DFT results

## trigonal Ru3Co2 (P-3m1)
MACE-MPA-0 (machine-learned potential) results
volume of the conventional unit cell (Z = 2): 128.5 Å³

## α-W2C (P-3m1)
HSE06 results
unit cell volume (3 atoms): 37.12 Å³